Simulation summary

Task: estimate the r2SCAN result for K2MgPuS4 (P2/m).
Answer: enthalpy of formation -1.70 eV/atom

Q: What does PBEsol+D3(BJ) give for Cd₂Mg₂KP₃ (R3̄m)?
A: The enthalpy of formation is -0.42 eV/atom.

Task: estimate the r2SCAN+rVV10 result for C₃H₅N₃O₅Sr (Ima2).
Answer: enthalpy of formation -1.15 eV/atom

Task: estimate the r2SCAN result for AlZr₇ (Fm3̄m).
Answer: enthalpy of formation -0.05 eV/atom

Q: What does r2SCAN+rVV10 give for K2PbHgI6 (P1)?
A: The enthalpy of formation is -0.95 eV/atom.

Task: estimate the MACE-MPA-0 (machine-learned potential) result for GaCu₂Hf₂ (P4/mbm).
Answer: enthalpy of formation -0.27 eV/atom

Q: What does PBEsol give for In₃K₂ (I4/mmm)?
A: The enthalpy of formation is -0.13 eV/atom.

Task: estimate the BEEF-vdW result for AcMnTeO6 (P-31c).
Answer: enthalpy of formation -2.04 eV/atom

Task: estimate the HSE06 result for Au₂Pd₈Te (C2/m) (remark: doubtful: it includes the strain energy of another functional's geometry).
Answer: enthalpy of formation -0.25 eV/atom

Q: What does r2SCAN give for TiHgCu₂S₄ (P4̄2m)?
A: The enthalpy of formation is -0.75 eV/atom.

Q: What does r2SCAN+rVV10 give for InCuBiSe₄ (R3m)?
A: The enthalpy of formation is -0.43 eV/atom.

Q: What does r2SCAN give for Al₄Ga₂Ba₃ (P6̄m2)?
A: The enthalpy of formation is -0.37 eV/atom.

Q: What does r2SCAN give for NaBeN (P63/mmc)?
A: The enthalpy of formation is -0.67 eV/atom.

Q: What does r2SCAN+U give for Pb4VSb3O13 (Cm)?
A: The enthalpy of formation is -1.73 eV/atom.

Q: What does r2SCAN give for HfOs₂Ge (Fm3̄m)?
A: The enthalpy of formation is -0.31 eV/atom.

Q: What does PBEsol give for Ag₂SrSe₂ (P3̄m1)?
A: The enthalpy of formation is -0.86 eV/atom.

Q: What does r2SCAN give for C15 Pt₂Na (Fd3̄m)?
A: The enthalpy of formation is -0.43 eV/atom.

Task: estimate the PBEsol result for CoCu7 (Fm-3m) (remark: not the ground state).
Answer: enthalpy of formation 0.09 eV/atom

Q: What does PBEsol give for InLa₂BaN (P4/mmm)?
A: The enthalpy of formation is -0.72 eV/atom.

Task: estimate the r2SCAN+rVV10 result for Bi₂Ni₄S (P4/mmm).
Answer: enthalpy of formation -0.03 eV/atom

Task: estimate the r2SCAN result for Ca₃CoC₃N₃ (P6₃/m).
Answer: enthalpy of formation -0.73 eV/atom

Q: What does r2SCAN+rVV10 give for RaPo (Fm3̄m)?
A: The enthalpy of formation is -1.75 eV/atom.

Q: What does BEEF-vdW give for CdNi₂AgSc₄ (R3̄m)?
A: The enthalpy of formation is -0.30 eV/atom.

Q: What does MACE-MPA-0 (machine-learned potential) give for NiPtCo₂Fe₆ (P4mm)?
A: The enthalpy of formation is -0.04 eV/atom.